DFT results

r²SCAN run on (10-10) hexagonal Rh3Cr surface in P-6m2, No. 187 finished: surface energy = 2.3 J/m²
r2SCAN with HSE06's shift run on a-Se68S25Ge7 (remark: a learned potential made the glass) finished: refractive index at 1550 nm = 2.440
HSE run on trigonal Ba3OS2 in P-3m1, No. 164, +2.4% uniaxial strain along [1-100], other dimensions held finished: lowest optical phonon at the zone centre (negative if imaginary) = -38.95 cm⁻¹
r²SCAN run on K2P2O5F2 in C2/c finished: highest polar longitudinal frequency = 1336 cm-1
DD-r2SCANH run on MgZnSSe in Pm, +1.6% biaxial strain in the (001) plane finished: calculated smallest direct gap = 3.728 eV
HSE run on orthorhombic ordered Cd0.2Zn0.8O in Immm, No. 71, +4.5% uniaxial strain along [010], other dimensions held finished: calculated smallest direct gap = 1.684 eV
r2SCAN+rVV10 shifted to the HSE06 gap run on monoclinic ScCu2YTe4 in P2/m, No. 10 finished: calculated onset above band gap = 0.84 eV, onset of direct absorption at 10 per μm = 1.82 eV, direct absorption at 589 nm = 26 per μm, efficiency of an ideal solar cell 0.5 μm thick by direct absorption = 12.4 %
r²SCAN run on Fe4GaTe in P-62m finished: volume = 17 Å³ per atom
r²SCAN run on BaSr2O3 in Immm, (103) surface, ending in BaSr2O3 over BaSr2O3 finished: surface energy = 0.5 J/m²
r²SCAN run on (0 1 0) monoclinic SnGe3Se3Te surface in Cm, No. 8, 6.1 Å film finished: surface electron affinity = 4.2 eV
r²SCAN run on monoclinic In5Au3Mg in C2/c, No. 15 finished: volume = 23 Å³ per atom
r²SCAN run on hexagonal Zn17Tm2 in P6_3/mmc, No. 194 finished: resistivity times mean free path along worst axis = 21.0 ×10⁻¹⁶ Ω m²
HSE run on (11-20) rhombohedral Cu3NiCo surface in R3m, No. 160, 3.7 Å film (remark: doubtful) finished: work function = 4.3 eV
r²SCAN run on orthorhombic RuNiFe2P2 in Pmc2_1, No. 26 finished: volume = 11 Å³ per atom
r²SCAN run on trigonal palladium(II) metaarsenate (PdAs2O6) in P-31m, No. 162 finished: nearest neighbours (As–O) = 1.83 Å, nearest neighbours (Pd–O) = 2.24 Å
a dielectric-dependent hybrid with spin–orbit coupling run on β-Ga2O3/β-Al0.75In0.5Ga0.75O3 on β-Ga2O3(010) (remark: this method failed a lab check: barrier for holes) finished: hole barrier from the first layer into the second = -0.054 eV